| Formula | Symmetry | Functional | Bulk elastic modulus [GPa] |
|---|---|---|---|
| Ga3 Ir2 Mg3 Rh1 | P-62m, no. 189 | PET-OMAD-S (machine-learned potential) | 126 |
| V3WRe5Al | I4/mmm | DFT (LDA) | 317 |
| Cl3 Er1 | C2/m, no. 12 | r2SCAN+rVV10 | 14 |
| Na3TaF8 | C2/c | DFT-r2SCAN | 50 |
| Cu1 Mn2 Pd9 | P4/mmm, no. 123 | DFT-r2SCAN | 167 |
| MgRh2In | Fm-3m | DFT-r2SCAN | 155 |
| Ca1 Cu2 Ga1 S4 | I-42m, no. 121 | DFT-r2SCAN | 65 |
| TlBa2F7 | R-3 | DFT-r2SCAN | 66 |